Formula, Space group, Method, Result
monazite-type PuPO4, -, r²SCAN, "RMS atomic displacement (O, a axis, 298 K) 0.086 angstrom; u_rms(O) along b at 298 K 0.094 angstrom; root-mean-square displacement of oxygen along the c axis at 298 K 0.088 angstrom"
GdBiO3, R-3, r²SCAN, root-mean-square displacement of gadolinium along the c axis at 298 K 0.093 angstrom; 298 K rms displacement ⟨u_⊥c²⟩^(1/2) of gadolinium atoms 0.073 angstrom; root-mean-square displacement of bismuth along the c axis at 298 K 0.093 angstrom; 298 K rms displacement ⟨u_⊥c²⟩^(1/2) of bismuth atoms 0.086 angstrom; root-mean-square displacement of oxygen along the c axis at 298 K 0.109 angstrom; 298 K rms displacement ⟨u_⊥c²⟩^(1/2) of oxygen atoms 0.101 angstrom
Hf2ZrC2, R-3m, r²SCAN, root-mean-square displacement of hafnium along the c axis at 298 K 0.055 angstrom; 298 K rms displacement ⟨u_⊥c²⟩^(1/2) of hafnium atoms 0.061 angstrom; root-mean-square displacement of zirconium along the c axis at 298 K 0.053 angstrom; 298 K rms displacement ⟨u_⊥c²⟩^(1/2) of zirconium atoms 0.057 angstrom; root-mean-square displacement of carbon along the c axis at 298 K 0.067 angstrom; 298 K rms displacement ⟨u_⊥c²⟩^(1/2) of carbon atoms 0.067 angstrom
TlGdSe2, R-3m, r²SCAN+rVV10, root-mean-square displacement of thallium along the c axis at 298 K 0.152 angstrom; 298 K rms displacement ⟨u_⊥c²⟩^(1/2) of thallium atoms 0.151 angstrom; root-mean-square displacement of gadolinium along the c axis at 298 K 0.111 angstrom; 298 K rms displacement ⟨u_⊥c²⟩^(1/2) of gadolinium atoms 0.086 angstrom; root-mean-square displacement of selenium along the c axis at 298 K 0.105 angstrom; 298 K rms displacement ⟨u_⊥c²⟩^(1/2) of selenium atoms 0.097 angstrom
SrSe2, I4/mcm, r²SCAN+rVV10, root-mean-square displacement of strontium along the c axis at 298 K 0.095 angstrom; 298 K rms displacement ⟨u_⊥c²⟩^(1/2) of strontium atoms 0.105 angstrom; root-mean-square displacement of selenium along the c axis at 298 K 0.108 angstrom; 298 K rms displacement ⟨u_⊥c²⟩^(1/2) of selenium atoms 0.104 angstrom
CaLa2PdO6, P21/c, r²SCAN, "RMS atomic displacement (Pd, a axis, 298 K) 0.056 angstrom; u_rms(Pd) along b at 298 K 0.055 angstrom; root-mean-square displacement of palladium along the c axis at 298 K 0.056 angstrom; RMS atomic displacement (O, a axis, 298 K) 0.090 angstrom; u_rms(O) along b at 298 K 0.089 angstrom; root-mean-square displacement of oxygen along the c axis at 298 K 0.092 angstrom"
Pt2Te, P63/mmc, r²SCAN, root-mean-square displacement of platinum along the c axis at 298 K 0.076 angstrom; 298 K rms displacement ⟨u_⊥c²⟩^(1/2) of platinum atoms 0.079 angstrom; root-mean-square displacement of tellurium along the c axis at 298 K 0.102 angstrom; 298 K rms displacement ⟨u_⊥c²⟩^(1/2) of tellurium atoms 0.073 angstrom
Ba2YAlS5, Cmc21, r²SCAN+rVV10, "RMS atomic displacement (Ba, a axis, 298 K) 0.088 angstrom; u_rms(Ba) along b at 298 K 0.113 angstrom; root-mean-square displacement of barium along the c axis at 298 K 0.107 angstrom; RMS atomic displacement (Y, a axis, 298 K) 0.081 angstrom; u_rms(Y) along b at 298 K 0.097 angstrom; root-mean-square displacement of yttrium along the c axis at 298 K 0.096 angstrom"